Simulation summary

At the derived from G₀W₀@HSE06 level, tetragonal Li2MgTiO4 (space group I-4m2, no. 119) shows a widening of HSE06's gap by G0W0 of 1.00 eV.

At the r2SCAN meta-GGA level, tetragonal Li2MgIn4 (space group P4/mmm, no. 123) shows a density of 5.38 g/cm³, a cohesive energy of 2.27 eV/atom and a states at Fermi level of 0.321 per eV per atom.

According to r²SCAN+U, hexagonal CsCoFeO4 (space group P63, no. 173) has a largest atomic moment of 3.55 μB, a magnetisation of 0.00 T and a lead of parallel spins over the best other order of -580 meV per magnetic atom.

According to r²SCANh, LiCaN (space group Pnma) has a volume of 14 Å³/atom.

According to DFT (PBEsol), ScAs (space group Fm-3m) (on the lattice of ScSb) (remark: doubtful) has an electron-phonon coupling constant λ of 0.175 and an electrons' mean free path at 300 K of 13.90 nm.

According to r2SCAN meta-GGA, monoclinic CaPtSi (space group P21/c, no. 14) has a density of 7.33 g/cm³, an energy above competing phases of 23 meV/atom, a cohesive energy of 5.19 eV/atom and a states at Fermi level of 0.21 per eV per atom.

According to r2SCAN meta-GGA, rhombohedral WSiC2 (space group R3m, no. 160) has a density of states within about 0.2 eV of the Fermi level of 0.371 states/eV per atom, a mean Fermi velocity of 3.502 10⁵ m/s, a Drude plasma energy (mean over directions) of 3.529 eV, a Drude plasma energy (in the basal plane) of 3.884 eV, a Drude plasma energy (along c) of 2.683 eV and a resistivity times mean free path, ρλ (mean over directions) of 16.13 10⁻¹⁶ Ω m².

At the r²SCAN+rVV10 level, AgAsP2S6 (space group P-31c) shows a volume of 21 Å³/atom.